- monoclinic zinc molybdenum oxide (ZnMoO4) (P2/c, no. 13), substitutional Ge impurity at the O site (Ge_O) (2-fold site), 6.25% Ge doping: HSE mean nearest-neighbor distance dNN of the dopant site 1.838 Å, lattice volume change on a per-atom basis 12.70 %